HoMnO3 (space group P63cm) | LDA | rigidity modulus μ of the isotropic aggregate: 79.9 GPa | orientation-averaged Young's modulus: 210 GPa | Poisson coefficient ν in the isotropic approximation: 0.312 | elastic stiffness c11: 247 GPa | elastic stiffness c12: 124 GPa | elastic stiffness c13: 148 GPa